DFT results

compound & space group & case & method & remark & formation energy with Fermi level in mid gap [eV] \\
\hline
Ba2YAlSe5 & P-1 & Ba vacancy, site 2i at 0.13 0.48 0.29, in the growth that favours it most & r2SCAN+rVV10 with HSE06 band edges & further charges may be stable & 1.13 \\
monoclinic Ge₃SeS₂ & #11 & sulfur antisite on the germanium site, 2e (0.34, 0.25, 0.83), under optimal growth conditions for forming this defect & r2SCAN+rVV10 with HSE06 band edges & further charges may be stable & 1.23 \\
orthorhombic SiS₂ & #72 & aluminum substituting for silicon, at the chemical potential limit most favorable to the defect & r2SCAN+rVV10 with HSE06 band edges & - & 0.26 \\
Zr2SeS3 & C2/m & F on Se's site, in the growth that favours it most & r2SCAN+rVV10 with HSE06 band edges & - & 0.16 \\
Ruddlesden–Popper Ba₃Sn₂O₇ & - & tin monovacancy, at the chemical potential limit most favorable to the defect & r2SCAN with HSE06 band edges & - & 5.40 \\
alpha-Li₃BO₃ & - & magnesium substituting for lithium, 4e (0.41, 0.57, 0.87), under optimal growth conditions for forming this defect & r2SCAN with HSE06 band edges & further charges may be stable & 0.32 \\
tetragonal Sr₄CaO₅ & #87 & chromium substituting for calcium, at the chemical potential limit most favorable to the defect & r2SCAN with HSE06 band edges & further charges may be stable & 0.68 \\
Sr3GaN3 & P63/m & interstitial H, in the growth that favours it most & r2SCAN with HSE06 band edges & - & -0.24 \\
orthorhombic MgZn₃O₄ & #31 & fluorine substituting for oxygen, 2a site at x = 0, y = 0.83, z = 0.12, growth conditions giving the lowest defect formation energy & r2SCAN with HSE06 band edges & - & -0.30 \\
orthorhombic Rb₂Li₁₄Pb₃O₁₄ & #71 & rubidium monovacancy, at the chemical potential limit most favorable to the defect & r2SCAN with HSE06 band edges & further charges may be stable & 0.80 \\
tetragonal Al₂TeSe₂ & #109 & selenium antisite on the tellurium site, at the chemical potential limit most favorable to the defect & r2SCAN+rVV10 with HSE06 band edges & - & 0.17 \\
rhombohedral K₃B₆O₁₀Br & #160 & selenium substituting for bromine, at the chemical potential limit most favorable to the defect & r2SCAN with HSE06 band edges & - & 0.79 \\
rhombohedral CaBi₂HfO₆ & #146 & bismuth antisite on the calcium site, at the chemical potential limit most favorable to the defect & r2SCAN with HSE06 band edges & further charges may be stable & 0.17 \\
chekhovichite (Bi₂Te₂O₅(TeO₃)₂) & - & tin substituting for bismuth, 4e (0.14, 0.12, 0.08), under optimal growth conditions for forming this defect & r2SCAN with HSE06 band edges & - & 1.51 \\
orthorhombic Sr₄RhTaO₈ & #65 & titanium substituting for tantalum, at the chemical potential limit most favorable to the defect & r2SCAN with HSE06 band edges & further charges may be stable & -1.02 \\
lakargiite (CaZrO₃) & - & interstitial hydrogen atom, at the chemical potential limit most favorable to the defect & r2SCAN with HSE06 band edges & - & 0.71 \\
tetragonal CdBeTe₂ & #122 & interstitial tellurium, at the chemical potential limit most favorable to the defect & r2SCAN+rVV10 with HSE06 band edges & - & 2.62 \\
B3 AlSb & - & titanium substituting for aluminum, at the chemical potential limit most favorable to the defect & r2SCAN+rVV10 with HSE06 band edges & - & 1.69 \\
monoclinic ZnRhF₅ & #15 & oxygen substituting for fluorine, 4e (0, 0.12, 0.25), under optimal growth conditions for forming this defect & r2SCAN with HSE06 band edges & further charges may be stable & -0.08 \\
C7H7LiO4 & P21/c & H vacancy, site 4e at 0.29 0.58 0.42, in equilibrium with the phases into which the crystal would decompose & r2SCAN+rVV10 with HSE06 band edges & - & 1.89 \\
rhombohedral Sr₃ZnPdO₆ & #167 & interstitial hydrogen atom, at the chemical potential limit most favorable to the defect & r2SCAN with HSE06 band edges & - & 1.16 \\
orthorhombic ScOCl & #59 & sulfur substituting for chlorine, at the chemical potential limit most favorable to the defect & r2SCAN+rVV10 with HSE06 band edges & - & 1.34 \\
Cu6SnWS8 & F-43m & W on Sn's site, in the growth that favours it most & r2SCAN with HSE06 band edges & further charges may be stable & 1.09 \\
monoclinic Rb₂GeS₃ & #12 & sulfur antisite on the germanium site, at the chemical potential limit most favorable to the defect & r2SCAN+rVV10 with HSE06 band edges & - & 0.81 \\
rhombohedral Pb₂ZrTiO₆ & #160 & tantalum substituting for titanium, at the chemical potential limit most favorable to the defect & r2SCAN with HSE06 band edges & further charges may be stable & -0.36 \\
orthorhombic YOF & #62 & nitrogen substituting for oxygen, at the chemical potential limit most favorable to the defect & r2SCAN with HSE06 band edges & - & 1.47 \\
sodalite-type Ca₄Al₆O₁₃ & - & chlorine substituting for oxygen, 2a site at x = 0, y = 0, z = 0, growth conditions giving the lowest defect formation energy & r2SCAN with HSE06 band edges & - & -0.42 \\
monoclinic LiC₂O₂ & #12 & lithium monovacancy, at the chemical potential limit most favorable to the defect & r2SCAN with HSE06 band edges & further charges may be stable & 0.64 \\
monoclinic Cu₂Al₂Te₃Se & #5 & tellurium monovacancy, 2a site at x = 0, y = 0.74, z = 0, growth conditions giving the lowest defect formation energy & r2SCAN+rVV10 with HSE06 band edges & further charges may be stable & 2.82 \\
monoclinic C₉H₅CrNO₄ & #14 & fluorine substituting for oxygen, 4e site (0.45, 0.62, 0.05), in equilibrium with the decomposition products of the host & r2SCAN+rVV10 with HSE06 band edges & further charges may be stable & 1.62 \\
tetragonal Mg₂TiO₄ & - & interstitial magnesium, at the chemical potential limit most favorable to the defect & r2SCAN with HSE06 band edges & further charges may be stable & -0.78 \\
monoclinic Zn₂TeS & #8 & fluorine substituting for tellurium, 2a site at x = 0.43, y = 0, z = 0.79, growth conditions giving the lowest defect formation energy & r2SCAN with HSE06 band edges & - & 1.19 \\